First-principles data

rhombohedral Na<sub>2</sub>Li<sub>2</sub>SrBi<sub>2</sub> in R-3m | r²SCAN | calculated Kane parameter E<sub>p</sub> for the transition across the lowest direct bandgap: 5.08 eV